Simulation summary

r2SCAN run on LaRhIr₂Al₄ in R3̄m finished: cell volume (hexagonal axes, 24 atoms) = 417.1 Å³